Simulation summary

[MACE-MPA-0+D3(BJ) (machine-learned potential)] CsNaSeO4 (P-3m1): unit cell volume = 247.6 Å³, number of formula units Z = 2